monoclinic Fe2K4O5 in No. 14 was studied in r²SCAN with spin–orbit coupling, where its magnetic anisotropy constant equals 0.039 MJ/m³ and its magnetic anisotropy energy equals 0.023 meV per magnetic atom. Li2IrO3 in P-1 was studied in r²SCAN, where its formation energy equals -1.55 eV/atom. Within r²SCAN, tetragonal Cu2InPd5 in No. 139 is found to have a volume of 14.7 Å³/atom. Li on Cd's site in CuCdAlTe3 in Cm was studied in HSE06, where its transition level above valence band (0/-1) equals 0.04 eV and its transition level below conduction band (0/-1) equals 1.47 eV. tetragonal BiO2Y2 in No. 139 (at a temperature of 300 K) was studied in r²SCAN, where its median free path (heat carriers) equals 4.8 nm, its median speed (heat carriers) equals 2.4 km/s and its median lifetime (heat carriers) equals 2.0 ps. IrRh in P-6m2 was studied in r²SCAN, where its resistivity times mean free path, ρλ (in the basal plane) equals 4.755 10⁻¹⁶ Ω m² and its resistivity times mean free path, ρλ (along c) equals 3.147 10⁻¹⁶ Ω m². monoclinic C4Hf2Ti3 in No. 12 was studied in r²SCAN, where its resistivity times mean free path along worst axis equals 38.7 ×10⁻¹⁶ Ω m². Within HSE06, a (001)-oriented surface of orthorhombic BiLa3O7 in No. 63 (La2O3 termination above 2 O, from the bulk band edges) is found to have a surface ionization energy of 4.82 eV.